Simulation summary

We ran r2SCAN on Pd5PbAs in P4/mmm and found that its calculated bandgap energy is 0.0 eV.

We ran r2SCAN+rVV10 on RhLa4Se3 in Cmmm and found that its formation energy is -1.9 eV atom⁻¹.

We ran r2SCAN on an aluminum dopant on a zirconium site complexed with a chlorine dopant on an oxygen site (Al_Zr–Cl_O) in monoclinic zirconium(IV) oxide in P21/c and found that its metastable (+3/+2) thermodynamic transition level above the valence band edge is -0.43 eV, its metastable (+2/+1) thermodynamic transition level above the valence band edge is -0.19 eV and its metastable (+1/0) thermodynamic transition level above the valence band edge is 0.00 eV.

We ran r2SCAN+U+rVV10 on alpha-CrF4 in P42/mnm and found that its G-modulus is 27 GPa and its E is 64 GPa.